DFT results

## wurtzite beryllium oxide [P6₃mc, No. 186]
SCAN results
unit-cell volume (4 atoms): 27.29 Å³
volume per atom: 6.822 Å³

## Li₂Si₃O₇ (lithium trisilicate) [Pbcm, No. 57]
r2SCAN+rVV10 results
cell volume: 565.9 Å³
number of formula units Z: 4
volume per atom: 11.79 Å³

## Pt5ZnAl2 [Cmmm]
DFT-PBEsol results
cell volume V: 229.1 Å³
number of formula units Z: 2

## MoSTe [F-43m, No. 216]
PET-MAD-S 1.6 (machine-learned potential) results
volume of the unit cell (Z = 16): 1079 Å³
volume per atom: 22.49 Å³

## YCo3OsB4 [Pc]
DFT (r2SCAN) results
volume of the unit cell: 193.7 Å³
number of atoms in the cell: 18

## Zr5GaSn3 [P63/mcm]
DFT (r2SCAN) results
unit cell volume (18 atoms): 386.0 Å³
volume per atom: 21.45 Å³

## Ca₁₂Fe₈Zr₈Si₃CO₄₈ [I-4, No. 82]
r2SCAN+U results
cell volume: 1990 Å³
number of atoms in the cell: 160

## K2Ba4W2O11 [P1]
DFT (r2SCAN) results
unit cell volume (19 atoms): 331.6 Å³
volume per atom: 17.45 Å³